Simulation summary

PdAu3Zn4 [P4/mmm] by PET-OMAD-S (machine-learned potential) → lowest optical phonon at the zone centre (negative if imaginary) 47.74 cm⁻¹
tetragonal Ba4Zn intermetallic [I4/mmm, tetragonal] by PET-OMAD-S (machine-learned potential) → lowest optical phonon at the zone centre (negative if imaginary) 30.95 cm⁻¹
tetragonal indium gallium antimonide (InGa2Sb3) [I-4m2, tetragonal], at 3 GPa by GGA-PBEsol → lowest optical phonon at the zone centre (negative if imaginary) 33.61 cm⁻¹, mean lattice thermal conductivity at 300 K 9.865 W/(m K), lattice thermal conductivity across the c axis at 300 K 10.81 W/(m K), mean lattice thermal conductivity at 300 K with a single isotope of each element 9.957 W/(m K)
tetragonal lithium iridium germanide (LiIr2Ge2) [I4/mmm, tetragonal] by r²SCAN → lowest optical phonon at the zone centre (negative if imaginary) 90.26 cm⁻¹
tetragonal WMo8 intermetallic [I4/mmm, tetragonal], +3.6% biaxial strain in the (100) plane by GGA-PBEsol → lowest optical phonon at the zone centre (negative if imaginary) 110.7 cm⁻¹
tetragonal Sr2MgBN3 [P4/mmm, tetragonal] by MACE-MPA-0 (machine-learned potential) → lowest optical phonon at the zone centre (negative if imaginary) -219.1 cm⁻¹
LaRhP [I41md], -1.6% uniaxial strain along [110] by MACE-MPA-0 (machine-learned potential) → lowest optical phonon at the zone centre (negative if imaginary) 66.09 cm⁻¹
tetragonal lead gallium aluminum sulfide (PbGaAlS4) [P4/nbm, tetragonal] by r²SCAN → lowest optical phonon at the zone centre (negative if imaginary) 18.93 cm⁻¹
PtB [P63/mmc] by HSEsol → lowest optical phonon at the zone centre (negative if imaginary) 96.61 cm⁻¹
rhombohedral beryllium cadmium mercury sulfide (Be2Cd2HgS5) [R3m, rhombohedral] by PET-OMat-S+D3(BJ) (machine-learned potential) → lowest optical phonon at the zone centre (negative if imaginary) 19.22 cm⁻¹
cubic zinc hexafluorotitanate [Fm-3m, cubic] by r2SCAN+D3(BJ) → lowest optical phonon at the zone centre (negative if imaginary) -51.78 cm⁻¹, mean electronic relative permittivity 2.370, long-wavelength refractive index (mean over directions) 1.540, birefringence (extraordinary less ordinary index) 0.000
Ta2WMoC4 [P3m1] by PET-OMAD-S (machine-learned potential) → lowest optical phonon at the zone centre (negative if imaginary) 86.42 cm⁻¹
Sr2ZnO2Br2 [C2/m] by r2SCAN+D3(BJ)-ATM → lowest optical phonon at the zone centre (negative if imaginary) 64.66 cm⁻¹, mean electronic relative permittivity 3.528, long-wavelength refractive index (mean over directions) 1.878
rhombohedral gadolinium nickel magnesium germanide (GdNiMg4Ge2) [R-3m, rhombohedral] by MACE-MPA-0 (machine-learned potential) → lowest optical phonon at the zone centre (negative if imaginary) 62.74 cm⁻¹
InTeS [Cmcm], at 4.5 GPa by HISS → lowest optical phonon at the zone centre (negative if imaginary) -41.30 cm⁻¹
trigonal cadmium antimonide (Cd3Sb2) [P-3m1, trigonal] by GGA-PBEsol → lowest optical phonon at the zone centre (negative if imaginary) 42.43 cm⁻¹
orthorhombic calcium peroxide [Immm, orthorhombic] by r²SCAN → lowest optical phonon at the zone centre (negative if imaginary) 235.4 cm⁻¹, mean lattice thermal conductivity at 300 K 13.53 W/(m K), mean lattice thermal conductivity at 300 K with a single isotope of each element 13.67 W/(m K)
tetragonal ZrV4Mo3 intermetallic [P4/mmm, tetragonal] by GGA-PBEsol → lowest optical phonon at the zone centre (negative if imaginary) 118.7 cm⁻¹, resistivity from phonons at 300 K (in the basal plane) 25.41 μΩ cm, resistivity from phonons at 300 K (along c) 27.48 μΩ cm, electron-phonon coupling constant λ 1.097, electrons' mean free path at 300 K 2.607 nm
rhombohedral Be4Mg3Se2Te5 [R3m, rhombohedral] by GGA-PBEsol → lowest optical phonon at the zone centre (negative if imaginary) 20.40 cm⁻¹
In5GaSe3S3 [P3m1], +2.25% biaxial strain in the (0001) plane, other dimensions held by rVV10 → lowest optical phonon at the zone centre (negative if imaginary) 14.81 cm⁻¹
Ga [Cmcm] by GGA-PBEsol → lowest optical phonon at the zone centre (negative if imaginary) 50.27 cm⁻¹
TiAl3-type Pd3In [I4/mmm, tetragonal], at 7.5 GPa by optB88-vdW → lowest optical phonon at the zone centre (negative if imaginary) 142.2 cm⁻¹
rhombohedral LaHBrI [R3m, rhombohedral], at 1 GPa by r2SCAN+D3(BJ) → lowest optical phonon at the zone centre (negative if imaginary) 84.75 cm⁻¹
rhombohedral HgCd4Se2Te3 [R3m, rhombohedral] by r²SCAN → lowest optical phonon at the zone centre (negative if imaginary) 18.03 cm⁻¹
orthorhombic hafnium molybdenum carbide (HfMoC) [Fmmm, orthorhombic] by GGA-PBEsol → lowest optical phonon at the zone centre (negative if imaginary) 104.3 cm⁻¹, electron-phonon coupling constant λ 0.775, electrons' mean free path at 300 K 3.147 nm
tetragonal RePt3 intermetallic [I4/mmm, tetragonal] by HSE → lowest optical phonon at the zone centre (negative if imaginary) 115.1 cm⁻¹
tetragonal magnesium lithium indium sulfide (Mg2LiInS4) [I-42m, tetragonal] by GGA-PBEsol → lowest optical phonon at the zone centre (negative if imaginary) 99.77 cm⁻¹, mean electronic relative permittivity 4.597, long-wavelength refractive index (mean over directions) 2.144, birefringence (extraordinary less ordinary index) 0.031
Ta2NbGe2 [P4/mbm] by SevenNet-0 (machine-learned potential) → lowest optical phonon at the zone centre (negative if imaginary) 57.06 cm⁻¹
orthorhombic Mn7LiCu4 intermetallic [Pmm2, orthorhombic] by SevenNet-0 (machine-learned potential) → lowest optical phonon at the zone centre (negative if imaginary) 65.15 cm⁻¹
monoclinic strontium orthostannate [P2_1/m, monoclinic] by GGA-PBEsol → lowest optical phonon at the zone centre (negative if imaginary) -69.98 cm⁻¹, mean electronic relative permittivity 3.490, long-wavelength refractive index (mean over directions) 1.868
orthorhombic hafnium tin oxide (HfSnO4) [Cmmm, orthorhombic], at 2.5 GPa by GGA-PBEsol → lowest optical phonon at the zone centre (negative if imaginary) 104.7 cm⁻¹, mean lattice thermal conductivity at 300 K 30.13 W/(m K), mean lattice thermal conductivity at 300 K with a single isotope of each element 30.66 W/(m K)
orthorhombic VPdCoNi intermetallic [Pmmm, orthorhombic] by MACE-MPA-0 (machine-learned potential) → lowest optical phonon at the zone centre (negative if imaginary) 106.3 cm⁻¹